hexagonal AgCu₃Pd₃ [#176] by DFT (r2SCAN) -> Bader partial charge averaged over Pd sites -0.20 e, Bader partial charge averaged over Cu sites 0.20 e, Bader partial charge averaged over Ag sites -0.01 e
orthorhombic C₁₀H₈CdN₆S₂ [#64] by r²SCAN+rVV10 shifted to the HSE06 gap -> static refractive index n(0) 1.83, ε_inf 3.35, refractive index at 589 nm 1.88, long-wavelength refractive-index anisotropy 0.329, birefringence at 589 nm 0.366, constringence 23
MoO3 [R-3c] by DFT (r2SCAN) -> bulk elastic modulus 54 GPa
monoclinic Gd₂ICl₅ [#6] by r²SCAN+rVV10 -> hole effective mass along the b axis 0.48 m₀, mh* (3° from c*) 18 m₀